r²SCAN predicts that B19 IrW has a superconducting gap Δ of 0.21 meV, a relative spread of the superconducting gap of 94 %, a London penetration depth λL of 36 nm, a ξ of 440 nm, a renormalized Sommerfeld coefficient γ0(1 + λep) of 4.2 mJ/(K² mol of formula units) and a N(EF) for both spins of 0.60 per eV per atom.
r2SCAN+U+rVV10 gives MnAuBr6 in C2/m a V/N of 30.0 A^3/atom.
HSE predicts that AgHgTeI in R3m has a theoretical min. direct gap of 0.68 eV, a bandgap calculated with spin–orbit coupling (SOC) of 0.39 eV and a theoretical lowest direct energy gap with spin–orbit effects of 0.39 eV.
r2SCAN+rVV10 predicts that Cs3RbH4 (cesium rubidium hydride) in I4/mmm, #139 has a V/N of 30.0 A^3/atom.
r2SCAN+rVV10 gives Na2CaNpSe4 in P2/m a nearest-neighbour Np–Se distance of 2.79 Å, a nearest-neighbour Ca–Se distance of 2.93 Å and a nearest-neighbour Na–Se distance of 2.95 Å.
r²SCAN predicts that the Cu-Au-Zn compound Cu2Au2Zn3 in R-3m, #166 has a plasma frequency ωp of 8.76 eV, a Fermi velocity vF (rms) of 13.1 ×10⁵ m/s, a product of resistivity and mean free path of 8.45 ×10⁻¹⁶ Ω m², a lowest Drude plasma frequency of 8.47 eV, a largest principal plasma frequency of 8.91 eV and a product of bulk resistivity and mean free path (ρ0λ) along the optimal axis of 8.09 ×10⁻¹⁶ Ω m².
r²SCAN gives the Nb-Ir-Al compound NbIr2Al3 in P4/mmm, #123 a C33 of 282.9 GPa, a C44 of 141.1 GPa, a ν_VRH of 0.261, a vL (polycrystal) of 5.831 km/s, a shear sound speed (polycrystalline) of 3.318 km/s and a Debye temperature from elastic constants of 450.4 K.
r²SCAN gives HfTi2NbN4 (hafnium titanium niobium nitride) in P2/m, #10 a total DOS at the Fermi energy calculated with SOC of 0.41 per eV per atom and an atomisation energy per atom including spin-orbit effects of 6.81 eV/atom.